formula & space group & functional & remark & net magnetic moment [μB per formula unit] \\
\hline
MnCu$_2$ & Cmcm, No. 63 & mBEEF & another spin order may be lower & 4.03 \\
Cs$_4$Th$_3$O$_8$ & R$\bar{3}$m, No. 166 & DFT (PBE) & - & 0.00 \\
MgZn4O5 & Cm & hybrid DFT (HSE06) & - & 0.00 \\
Ag$_2$CdSnSe$_3$S & Cm, No. 8 & r2SCAN+rVV10 & - & 0.00 \\
MgSnP$_2$ & P$\bar{4}$m2, No. 115 & r2SCAN+rVV10 & - & 0.00 \\
thallium antimony ditelluride & R$\bar{3}$m, No. 166 & r2SCAN+rVV10 & - & 0.00 \\
Li$_3$YCu$_8$ & R3m, No. 160 & DFT (r2SCAN) & - & 0.00 \\
ZrNbSi$_2$ & Pmmn, No. 59 & DFT (r2SCAN) & - & 0.00 \\
rock-salt europium monoselenide & - & r2SCAN+D3 & - & 7.0 \\
Zr$_3$Co$_2$Pd$_2$In$_2$Sb & I$\bar{4}$m2, No. 119 & BEEF-vdW & the magnetic order is undecided & 2.37 \\
Li6Cu7 & R-3m & DFT (r2SCAN) & - & 0.00 \\
LuGa$_4$ & I4/mmm, No. 139 & DFT (r2SCAN) & - & 0.00 \\